First-principles data

[r2SCAN] Ca₄Ga₅As (Cm, monoclinic): site magnetic moment (max.) = 0.03 μB, magnetization = 0.02 T, absolute spin polarisation at the Fermi level = 38 %
[r²SCAN+U+rVV10] Cs2MoCl6 (Fm-3m) (remark: the magnetic order is undecided): site magnetic moment (max.) = 1.45 μB, magnetization = 0.09 T, FM stabilisation energy against the most favourable competing order = 0.0 meV per magnetic atom
[r2SCAN] FeS (C2/c, monoclinic): site magnetic moment (max.) = 3.23 μB, magnetization = 0.00 T, FM stabilisation energy against the most favourable competing order = -187 meV per magnetic atom; vs measured: FeS (hexagonal): ordered moment 4 μB (for Fe, neutron diffraction)
[r2SCAN] Nb2S3 (P6322): site magnetic moment (max.) = 1.11 μB, magnetization = 0.00 T, FM stabilisation energy against the most favourable competing order = -19 meV per magnetic atom
[r2SCAN] Mg3MnTe4 (P-43m): site magnetic moment (max.) = 4.43 μB, magnetization = 0.00 T, FM stabilisation energy against the most favourable competing order = -4 meV per magnetic atom
[r²SCAN+U] SrY₂NiO₅ (C2/c, monoclinic): site magnetic moment (max.) = 1.62 μB, magnetization = 0.00 T, FM stabilisation energy against the most favourable competing order = -39 meV per magnetic atom
[r2SCAN] CoNiB₂ (Amm2, orthorhombic): site magnetic moment (max.) = 0.65 μB, magnetization = 0.00 T, absolute spin polarisation at the Fermi level = 0.00 %, FM stabilisation energy against the most favourable competing order = -22 meV per magnetic atom
[r²SCAN+rVV10] GdRhZn (Pnma) (remark: the magnetic order is undecided): site magnetic moment (max.) = 7.06 μB, magnetization = 0.00 T, absolute spin polarisation at the Fermi level = 0.00 %, FM stabilisation energy against the most favourable competing order = -4 meV per magnetic atom
[r²SCAN+U] FeGa₃O₆ (P2₁/m, monoclinic): site magnetic moment (max.) = 3.73 μB, FM stabilisation energy against the most favourable competing order = -149 meV per magnetic atom
[r²SCAN+U] Co₂Mn₃O₈ (Pmn2₁, orthorhombic): site magnetic moment (max.) = 2.58 μB, magnetization = 0.27 T, FM stabilisation energy against the most favourable competing order = -43 meV per magnetic atom
[r²SCAN+U+rVV10] CoInF₇ (C222₁, orthorhombic) (remark: the magnetic order is undecided): site magnetic moment (max.) = 0.77 μB, magnetization = 0.11 T, FM stabilisation energy against the most favourable competing order = 0.0 meV per magnetic atom
[r2SCAN] V₄CrRh (Pmma, orthorhombic): site magnetic moment (max.) = 2.53 μB, magnetization = 0.00 T, absolute spin polarisation at the Fermi level = 0.00 %